Computed values

[r2SCAN] monoclinic YAl3O6 (space group C2/m, monoclinic): net magnetic moment = 0.00 μB/formula unit
[r2SCAN] cubic Ba6NpO8 (space group Fm-3m, cubic) (remark: the magnetic order is undecided): magnetic moment per formula unit = 0.00 μB
[r2SCAN] TiP-type HfP (space group P63/mmc): magnetic moment = 0.00 μB/formula unit
[r2SCAN] monoclinic Mg2Cd3TeS4 (space group C2, monoclinic): total spin moment = 0.00 μB per formula unit
[r2SCAN] monoclinic Mn2PtAl (space group Pm, monoclinic): total magnetic moment = 0.00 μB per formula unit
[r2SCAN] trigonal TmPtScO5 (space group P3m1, trigonal) (remark: 4f moments left out): total magnetic moment per formula unit = 0.00 μB
[r2SCAN+rVV10] Ge(NH3)Br2 (space group Cm): total magnetic moment = 0.00 μB/formula unit
[r2SCAN+rVV10] monoclinic Na2(OH)Br (space group P21/m, monoclinic): total magnetic moment per formula unit = 0.00 Bohr magnetons